Q: What does r2SCAN+rVV10 give for Ba3GeO(100) in Pnma (terminated by 2 Ba over Ge, from the bulk band edges)?
A: The E_vac − E_CBM is 1.36 eV.

Q: What does HSE06 give for ilmenite-type NiMnO3(01-12) (terminated by O over O and Ni, from the bulk band edges)?
A: The E_vac − E_CBM is 4.07 eV.

Q: What does HSE06 give for Ba4ZrN4(001) in P-1 (terminated by Ba over BaN2, from the bulk band edges) (remark: The ionisation energy lies outside the usual range, so it may be wrong)?
A: The E_vac − E_CBM is -0.55 eV.

Task: estimate the HSE06 result for BaRh2(P2O7)2(010) in P-1 (terminated by a half-occupied layer of Ba over O, from the bulk band edges).
Answer: E_vac − E_CBM 2.62 eV

Task: estimate the HSE06 result for rubidium nickel tribromide(21-30) in P63/mmc (terminated by a half-occupied layer of Ni over 2 Br, from the bulk band edges).
Answer: E_vac − E_CBM 3.26 eV

Task: estimate the r2SCAN result for the (111) surface of half-Heusler VRuSb in F-43m (ending in Sb over Ru, from the bulk band edges).
Answer: E_vac − E_CBM 4.44 eV

Task: estimate the r2SCAN+U result for ZnCoCr4O8(100) in F-43m (terminated by a half-occupied layer of Co over Cr2O2, from the bulk band edges).
Answer: E_vac − E_CBM 2.23 eV

Q: What does MS0 give for cadmium metastannate(100) in Pnma (11.2 Å film)?
A: The E_vac − E_CBM is 5.10 eV.